| compound | space group | system | theory | formation energy [eV/atom] |
|---|---|---|---|---|
| KAgBr2 | Pmmn | 2 + 2 superlattice | PET-OMat-S+D3(BJ) (machine-learned potential) | -1.21 |
| SeTeW | R3m | - | r2SCAN+rVV10 | -0.32 |
| GePtSiTi2 | I4/m | - | hybrid DFT (HSE06) | -0.86 |
| Ga5As2Sb3 | R3m | - | hybrid DFT (HSE06) | -0.30 |
| AlNbNi2 | P6_3/mmc | - | PET-OMat-S (machine-learned potential) | -0.46 |
| AsCs3 | P6_3cm | - | optB86b-vdW | -0.38 |
| PbSc2Se4 | P2/m | - | hybrid DFT (HSE06) | -1.54 |
| HgMgP4Sn2 | I-4 | - | r2SCAN+rVV10 | -0.20 |
| ZrCuAg2 | Pmm2 | - | DFT (r2SCAN) | 0.00 |
| MgPd2Y2 | P4/mbm | - | DFT (r2SCAN) | -0.78 |
| AmKNaO5Ta | P4/nmm | - | DFT (r2SCAN) | -2.85 |
| NaNd12Te14 | Pmma | spin polarization neglected | r2SCAN+rVV10 | -1.66 |